CoAuO2 in P63/mmc
functional: r2SCAN+U
cV(298 K): 0.253 J g⁻¹ K⁻¹

MgBeSn2As4 in I-4, #82
functional: r2SCAN+rVV10
cV(298 K): 0.316 J g⁻¹ K⁻¹

Sr2Fe3O3S2 in Pbam, #55
functional: r²SCAN
cV(298 K): 0.485 J g⁻¹ K⁻¹

Ba3TaAs3O in Pnma
functional: r2SCAN+rVV10
cV(298 K): 0.223 J g⁻¹ K⁻¹

Na2ZnPt2O6 in C2/m, #12
functional: r²SCAN
cV(298 K): 0.355 J g⁻¹ K⁻¹

rhombohedral CrI3
functional: r2SCAN+U+rVV10
cV(298 K): 0.223 J g⁻¹ K⁻¹

NbF4 in I4/mmm, #139
functional: r2SCAN+rVV10
cV(298 K): 0.610 J g⁻¹ K⁻¹

InNbO3 in R-3, #148
functional: r2SCAN+rVV10
cV(298 K): 0.388 J g⁻¹ K⁻¹